DFT results

| Compound | Symmetry | System | Functional | Remark | Result |
|---|---|---|---|---|---|
| zinc-blende BePo | F-43m | neutral Po-on-Be antisite, 32-atom cell, Po-rich | GGA-PBEsol | - | formation energy E_f 3.22 eV |
| germanium antimonide | #12 | absolute temperature 300 K | r2SCAN+rVV10 | - | median heat-carrier speed in the least thermally conductive direction 0.81 km s⁻¹; median lifetime of phonons carrying heat along the worst-conducting direction 40 ps |
| Ti2Sn3S10 | #164 | - | HSE06+D3(BJ) | - | volume per atom 20.3 Å3/atom |
| Bi3SbTeSe3S4 | Cm | - | vdW-DF-cx | - | volume per atom 26.4 Å3/atom |
| Mg2ZnS3 | Cc | Eu on Zn's site | HSE | - | charge-state transition level (+/0) referenced to the VBM 1.02 eV; charge-state transition level (+/0) under the CBM 3.08 eV |
| zinc-blende InP | F-43m | Cd on In's site next to Mg on In's site | HSE | the host may rearrange around Cd_In–Mg_In(0) | charge-state transition level (0/−) referenced to the VBM 0.11 eV; charge-state transition level (0/−) under the CBM 1.24 eV |
| BiRh(SeO3)3 | #19 | - | r²SCAN | - | b-axis hole effective mass 11 m_0; mh* along c 21 m_0; m*h,a 26 m_0 |
| Ni3Ir | #166 | - | r²SCAN | - | magnetic moment 0.72 μ_B/atom |
| C4H12N2O10Se2V2 | #14 | - | r2SCAN+rVV10 | - | energy above the hull (EAH) 232 meV/atom; crystal binding energy relative to isolated atoms 4.41 eV per atom; volumetric mass density 2.88 g/cm³ |
| F-43m InAs(110) on Pm-3m UO3(110) | - | - | r2SCAN+rVV10 | - | work of separation (WoS) 0.99 J/m²; shortest interatomic distance across the interface 2.18 Å; interfacial dipole energy -0.57 eV |
| PbNiF6 | #148 | - | r2SCAN+U | - | average Bader volume per Pb atom 12.9 Å³; average Bader volume per Ni atom 8.6 Å³; average Bader volume per F atom 14.3 Å³ |
| SrMnAsF | #129 | absolute temperature 600 K | r²SCAN | - | median mean free path Λ of thermal energy carriers 12 nm; median group velocity vg of the heat carriers 2.4 km s⁻¹; median relaxation time τ of the heat carriers 4.7 ps |
| NbCo4Al3 | I4/mmm | - | GGA-PBEsol | - | volumetric mass density 7.056 g/cm³; average nearest-neighbour interatomic distance 2.483 Å; a 4.085 Å; cell parameter along the c axis 11.55 Å; avg. NN distance at the Nb site (8 neighbors) 2.516 Å |
| Hf3FeSi3 | C2/m | - | r²SCAN | - | N_5d(EF) of Hf in states/(eV·Hf atom) 0.49; N_3d(EF) of Fe in states/(eV·Fe atom) 0.90; N_3p(EF) of Si in states/(eV·Si atom) 0.092 |
| LaYIn6 | #123 | - | r²SCAN | - | 450 nm reflectance 69 %; 550 nm reflectance 73 %; 633 nm reflectance 73 %; 650 nm reflectance 73 % |
| Ca2LaBi5 | I4/mmm | - | r2SCAN+rVV10 | - | real dielectric function ε1(633 nm) -4.7; imaginary part of the dielectric constant at a wavelength of 633 nm 16 |